Simulation summary

Task: estimate the r2SCAN result for D022 TiAl3 (I4/mmm) (at 600 K) (remark: metallic, and in good metals electrons carry most of the heat; by r2SCAN, their part is 77 W/(m K) at 300 K; the lattice part leaves out scattering by electrons, so may be too high).
Answer: phonon thermal conductivity in the a direction inside one 100 nm grain 17 W m-1 K-1, lattice thermal conductivity along the b axis within a single 100 nm grain 17 W m-1 K-1 and c-axis lattice thermal conductivity of a single 100 nm grain 7.3 W m-1 K-1

Task: estimate the r2SCAN result for Al3Au2RhZr3 (P-62m, hexagonal).
Answer: average interband contribution to Im(ε) in the 800–2500 nm range 32

Q: What does r2SCAN+rVV10 give for the perovskite GdScO3 (001)/tetragonal InGaP2 (100) [zincblende (110)] interface?
A: The W_sep is 1.52 J m⁻², the shortest interatomic distance across the interface is 1.92 Å and the interface dipole (ID) is -1.45 eV.

Q: What does r2SCAN give for NaInSe2O8 (C2/m, monoclinic)?
A: The mean Bader effective charge QB of Na is 0.91 e, the mean Bader effective charge QB of In is 2.11 e, the mean Bader effective charge QB of Se is 3.00 e and the mean Bader effective charge QB of O is -1.13 e.